First-principles data

cubic ZrNi4Pt (F-43m) was studied in DFT-r2SCAN, where its magnetization equals 0.20 T and its spin polarisation P(E_F) equals -48 %. monoclinic Y6SnP3S2 (C2/m) was studied in DFT-r2SCAN, where its mean energy of the filled phosphorus 3p states measured from the Fermi level equals -3.13 eV, its 3p-projected electron count per S site in the occupied bands equals 4.7 and its mean energy of the filled sulfur 3p states measured from the Fermi level equals -4.77 eV. Within DFT-PBEsol, tetragonal Hg6SeTe5 (P-4m2) is found to have a V/N of 33.5 Å^3/atom. monoclinic CsRbOsO2F4 (Cm) ((001)-plane biaxial strain: -1.5%) was studied in DFT-PBEsol, where its wavenumber of the lowest-lying optical phonon at the Brillouin zone centre (negative if imaginary) equals 49.15 cm-1.